DFT results

[r2SCAN] Li₆Sn₂O₇ in P1̄: energy offset between the first and second valence bands = 0.01 eV
[vdW-DF3-opt2] CsRbNaIrCl₆ in F4̄3m: harmonic average of the effective mass of holes over crystal directions = 2.390 m_e, GH = 15.09 GPa, Young's modulus E in the Hill approximation = 38.50 GPa, Poisson's ratio (Hill) = 0.275, polycrystalline longitudinal sound velocity = 3.441 km/s, shear sound speed (polycrystalline) = 1.916 km/s
[HSE06] YInSe3 in P3m1: clamped-ion dielectric permittivity ε(∞) = 6.53, refractive index (RI) = 2.55, birefringence = 0.025, electronic zero-frequency reflectivity R(0) = 0.191, electronic polarizability = 22.2 Å³ per formula unit
[HSE06 with spin–orbit coupling] In₀.₀₆₂₅Al₀.₀₆₂₅Ga₀.₈₇₅As₀.₆₂₅P₀.₃₁₂₅Sb₀.₀₆₂₅/GeSn (6.25% Sn) heterojunction, pseudomorphic on Ge(110) (remark: this method failed a lab check: barrier for electrons): conduction band lineup (second layer measured from the first layer) = -0.201 eV
[r2SCAN shifted to the HSE06 gap] YAgOS in R3̄m: index of refraction at 589 nm for light polarized perpendicular to the c-axis = 2.43, index of refraction for c-polarized light (589 nm) = 2.67
[r2SCAN+rVV10] C26H18N4 in P-1: shortest C–H distance = 1.08 Å, shortest C–N distance = 1.17 Å, closest C–C contact distance = 1.35 Å
[r2SCAN with spin–orbit coupling] Sn₃F₈ in P2₁/c, electron carriers: max. power factor/τ (Seebeck magnitude ≥ 100 μV/K, T = 300 K) = 14 ×10¹⁰ W/(m K² s)
[PBEsol] CdGaSbS in R3m: volume per atom = 27 Å3/atom